| crystal | symmetry | method | result |
|---|---|---|---|
| Cd3HgTe4 | P-43m | r2SCAN | unit cell volume (8 atoms) 282.5 Å³ |
| Be3ZnS2Se2 | I4/mmm, No. 139 | PET-MAD-S 1.6 (machine-learned potential) | cell volume 237.7 Å³; number of atoms in the cell 16 |
| Bi3O5 (bismuth oxide) | C2/m, No. 12 | r2SCAN | cell volume 259.8 Å³; number of formula units Z 2 |
| α-Ge3N4 | - | SevenNet-l3i5 (machine-learned potential) | unit cell volume 357.3 Å³; number of atoms in the cell 28; volume per atom 12.76 Å³ |
| AlB2-type YB2 | - | PET-OMat-S (machine-learned potential) | volume of the unit cell 36.27 Å³; number of formula units Z 1; volume per atom 12.09 Å³ |
| Sr-Mg-Al compound SrMgAl3 | I-4m2, No. 119 | r2SCAN | cell volume V 235.3 Å³; number of formula units Z 2 |
| C6H12N2Te4 | P-1 | rVV10 | unit cell volume (24 atoms) 322.1 Å³ |
| Tl3USe4 (thallium uranium selenide) | P2/c, No. 13 | r2SCAN+rVV10 | unit cell volume 491.8 Å³; number of formula units Z 2 |
| Sr6Se2TeS3 | Cm, No. 8 | HSE06 | unit cell volume 724.3 Å³; number of formula units Z 2 |
| Bi6WO12 (bismuth tungsten oxide) | R-3, No. 148 | r2SCAN+rVV10 | volume of the conventional unit cell (hexagonal axes, 57 atoms) 865.3 Å³ |
| FeGeTe3 | R-3, No. 148 | r2SCAN+rVV10 | cell volume V (hexagonal axes) 821.1 Å³; number of atoms in the cell 30; volume per atom 27.37 Å³ |
| L12 ZrRh3 | - | r2SCAN | cell volume 60.68 Å³; number of atoms in the cell 4 |